compound	symmetry	theory	result
BaGa4Se7	Pmn21	r²SCAN+rVV10	energy above hull 3 meV/atom; cohesive energy 3.80 eV/atom; density 5.17 g/cm³
tetragonal Rb2ZnGeTe4	I-42m, no. 121	HSE06	computed least direct gap 1.69 eV; computed band gap with spin-orbit coupling 1.14 eV; density 4.82 g/cm³; energy above competing phases 14 meV/atom